Calculated properties

r²SCAN+U run on Mg14NiFeO16 (Pmmm) finished: electric field gradient Vzz at Ni = -2.05 ×10²¹ V/m², electric field gradient asymmetry η at the nickel nucleus = 0.22, absolute value of the nuclear quadrupole coupling constant of nickel = 8.04 MHz, highest NQR transition frequency for Ni = 4.05 MHz, electric field gradient Vzz at Fe = 18.7 ×10²¹ V/m², electric field gradient asymmetry η at the iron nucleus = 0.04
r2SCAN run on Cr-Co-Ni compound CrCo3Ni2 (C2/m) finished: electric field gradient Vzz at Cr = -0.57 ×10²¹ V/m², electric field gradient asymmetry η at the chromium nucleus = 0.59, absolute value of the nuclear quadrupole coupling constant of chromium = 2.08 MHz, highest NQR transition frequency for Cr = 1.10 MHz
HSE06+D3(BJ) run on ZrP2O6F2 (P-3), neutral F interstitial, 33-atom cell (remark: doubtful) finished: calculated largest energy gap near the Fermi level = 5.837 eV, total spin moment per cell = 1 μB
PBEsol run on ScSb (scandium antimonide) (P6_3/mmc), P = 0.5 GPa finished: basal-plane ρλ = 34.57 10⁻¹⁶ Ω m², ρλ along the c-axis = 53.40 10⁻¹⁶ Ω m²
r²SCAN+rVV10 run on RbK2Te3 (Cmcm) finished: density of states at the Fermi level with spin-orbit coupling = 0.28 per eV per atom
PBEsol run on Sc2InS (scandium indium sulfide) (R3m) finished: minimum optical phonon frequency ω_min at the Γ point (imaginary modes negative) = 87.56 1/cm, phonon contribution to the basal-plane electrical resistivity at 300 K = 22.49 μΩ cm, phonon-limited resistivity along the c axis at 300 K = 48.20 μΩ cm, λep = 0.281, electron MFP at 300 K = 7.556 nm
HSE06 run on LiBeSb (F-43m) finished: assured m*_DOS,e (HSE06) = 1.75 m_e, minimum direct CB1–CB2 splitting near the CBM (HSE06, up to 5 eV) = 0.23 eV, limited electron m*_DOS (HSE06) = 1.75 m_e
r2SCAN run on La8Al2Sn (Immm) finished: volume-normalized absorption cross section of a small nanosphere in water (400–700 nm) = 17 μm²/μm³, volume-normalized absorption cross section of a small nanosphere in water (700–1350 nm) = 4.1 μm²/μm³
r2SCAN run on Mg-Ir-Sn compound Mg2Ir2Sn (C2/c) finished: electric field gradient Vzz at Mg = 1.89 ×10²¹ V/m², electric field gradient asymmetry η at the magnesium nucleus = 0.56, absolute value of the nuclear quadrupole coupling constant of magnesium = 9.11 MHz, highest NQR transition frequency for Mg = 2.59 MHz, electric field gradient Vzz at Sn = -26.7 ×10²¹ V/m², electric field gradient asymmetry η at the tin nucleus = 0.29
HSE06 run on K3Hg2PtO6 (potassium mercury platinum oxide) (C2/m) finished: calculated bandgap Eg for a single spin orientation = 2.63 eV
r²SCAN+U shifted to the HSE06 gap run on CrLa2SbO7 (Imma) finished: refractive index along the a axis at 589 nm = 2.09, index of refraction for b-polarized light (589 nm) = 2.04, RI at 589 nm (along c) = 2.05
r2SCAN run on SrCuScSe3 (strontium copper scandium selenide) (P2_1/m) finished: calculated smallest direct band-gap energy Eg,dir = 0.66 eV
r2SCAN run on Zr-Ni-Pt compound ZrNiPt2 (P4/mmm) finished: real part of the dielectric constant at a wavelength of 633 nm = 15, imaginary permittivity ε″ at 633 nm = 36
r²SCAN with HSE06 band edges run on rock salt strontium oxide, Y_Sr (remark: further charges may be stable) finished: trap depth Ec − Et (0/+) = 0.02 eV
r2SCAN run on Mg-Rh-In compound Mg5Rh6In (Immm) finished: 4d orbital population per Rh atom (occupied states) = 8.8, EF-referenced center of mass of the occupied Rh 4d partial DOS = -1.78 eV, 5s orbital population per In atom (occupied states) = 1.2, EF-referenced center of mass of the occupied In 5s partial DOS = -6.21 eV, 5p orbital population per In atom (occupied states) = 2.3, EF-referenced center of mass of the occupied In 5p partial DOS = -3.24 eV
r2SCAN run on Cs2PbO3 (Cmcm) finished: pressure coefficient of the band gap dE_g/dP = 66.6 meV/GPa, calculated V(dE_g/dV) = -2.79 eV, calculated hydrostatic deformation potential of the lowest direct gap (dE/d ln V) = -2.93 eV, bulk modulus B = 41.9 GPa
r²SCAN+rVV10 run on C5H11NO2 (Pnma) finished: distance between the nearest carbon and hydrogen atoms = 1.09 Å, distance between the nearest carbon and oxygen atoms = 1.25 Å, distance between the nearest carbon and nitrogen atoms = 1.50 Å
r²SCAN+D4 run on ZrTe3 (zirconium tritelluride) (Cmcm), (100) surface finished: vacuum work function = 4.94 eV
r²SCAN+rVV10 run on C14H18O7 (P21) finished: conduction-band effective mass along b = 2.1 m_e, electron mass parallel to the a-axis = 13 m_e, electron effective mass perpendicular to the ab plane = 33 m_e
LDA run on HfVO4 (hafnium vanadium oxide), (001) thin film, approximately 10 Å in thickness, {110}-oriented in the parent tetragonal frame, selenium in place of the outermost oxygen finished: calculated energy gap = 0.00 eV
r²SCAN with HSE06 band edges run on Al2GeSe (I-42d), B on Ge's site, in the growth that favours it most finished: energy of formation for net charge 0 with the electron chemical potential at the VBM = 1.80 eV, energy of formation for net charge -1 with the electron chemical potential at the VBM = 1.85 eV
SevenNet-0 (machine-learned potential) run on Tl2SnTe (thallium tin telluride) (I-42d) finished: C44 = 4.90 GPa, polycrystalline Poisson's ratio ν (Hill average) = 0.440, vL (polycrystal) = 2.406 km s⁻¹, transverse wave speed cT in a polycrystalline solid = 0.787 km s⁻¹, θD from the mean sound velocity = 78.02 K
r2SCAN run on CsBrF2 (P63/mmc) finished: effective mass of electrons = 1.27 m_e
HSE06 run on Sr2TaNO3 (Cmcm) finished: minimum optical phonon frequency ω_min at the Γ point (imaginary modes negative) = -71.01 1/cm
revPBE+D3 run on TiCl4 (titanium tetrachloride) (P2_1/c) finished: E_f = -1.64 eV/atom
r²SCAN+rVV10 run on BiNa2AsSe4 (P2/m) finished: electron density-of-states effective mass = 0.23 m_e, effective DOS Nc (T = 300 K) = 2.9e+18 per cm³, energy difference between the first and second conduction bands = 1.01 eV, hole mass = 1.1 m_e, mh* (DOS) = 3.2 m_e, 300 K effective density of valence-band states NV = 1.4e+20 per cm³
TM run on Ba2SrCu3As3 (R32), R32 order with 58% unlike pairs finished: calculated energy gap = 0.00 eV
r2SCAN run on K2CrHf2S6 (potassium chromium hafnium sulfide) (C2/m) finished: mean local plus induced spin moment per Cr atom = 4 μB
r2SCAN run on Ba5Al4Ge2O7 (P-31c) finished: mass per unit volume = 4.48 g/cm3, formation energy with respect to competing phases = 59 meV/atom, cohesion energy = 5.31 eV/atom
r2SCAN run on CaAlO4B (Ccc2), at 300 kelvin finished: frequency below which phonons contribute 50% of κL in 100 nm grains = 75 1/cm, frequency below which phonons contribute 90% of κL in 100 nm grains = 380 1/cm
HSE06 + spin-orbit coupling run on InSiTe (R-3m), conduction-band electrons finished: maximum PF/τ at 300 K = 16 ×10¹⁰ W/(m K² s)
PET-MAD-S 1.6 (machine-learned potential) run on Ta-Al compound Ta5Al3 (Fmmm), neutral B_i, 32-atom supercell, Al-rich conditions finished: defect formation enthalpy ΔHf = 0.27 eV